Computed values

HfNiCuIn (F-43m, cubic); DFT-r2SCAN; mean atomic volume: 15.5 Å³ per atom
CaZnZr2N4 (Cmcm); DFT-r2SCAN; mean Ca on-site force constant: 96 N/m; mean Zn on-site force constant: 233 N/m; mean Zr on-site force constant: 259 N/m; mean N on-site force constant: 200 N/m
NbIrAl2 (P4/mmm, tetragonal); DFT-r2SCAN; magnitude of the Al quadrupole coupling constant: 4.19 MHz; maximum aluminum nuclear quadrupole resonance (NQR) frequency: 1.26 MHz
SrZnAsF (P4/nmm, tetragonal), CB electrons; HSE06+SOC; maximum power factor divided by relaxation time at 300 K: 4.1 ×10¹⁰ W/(m K² s); maximum power factor divided by relaxation time at 600 K: 10 ×10¹⁰ W/(m K² s); maximum power factor divided by relaxation time at 900 K: 23 ×10¹⁰ W/(m K² s)
Mg4(CN2)N2 (Pnma, orthorhombic); DFT-HSE06; mean atomic volume: 11.1 Å³ per atom
MgTa2O6 (magnesium tantalate) (Pmn2_1, orthorhombic), temp. 300 K; DFT-r2SCAN; κL along a in a single 100 nm grain: 5.3 W/m·K; b-axis lattice thermal conductivity of a single 100 nm grain: 3.9 W/m·K; phonon thermal conductivity in the c direction inside one 100 nm grain: 3.5 W/m·K
TiFeSi (P-62m, hexagonal); DFT-r2SCAN; distance between the nearest iron and silicon atoms: 2.33 Å; distance between the nearest titanium and silicon atoms: 2.56 Å
μ-Ta7Co6; DFT-r2SCAN; orbital-resolved DOS at EF for Ta 5d (eV⁻¹ per Ta atom): 0.80; orbital-resolved DOS at EF for Co 3d (eV⁻¹ per Co atom): 0.89